r²SCAN+rVV10 gives TlHg2PdBr8 [P-1] a magnitude of the Tl spin magnetic moment with spin-orbit coupling of 0.17 μ_B. r²SCAN gives LaRh2Al2 [P4/nmm] a bulk modulus of 119 GPa.